Computed values

Formula & Symmetry & Theory & Result \\
\hline
PtNi2Al3 & P4/mmm & DFT (PBEsol) & unit cell volume (Z = 1) 75.63 Å³ \\
Hg2 Lu1 Mn1 & P4/mmm, no. 123 & MACE-MPA-0 (machine-learned potential) & unit cell volume 84.83 Å³; number of formula units Z 1; volume per atom 21.21 Å³ \\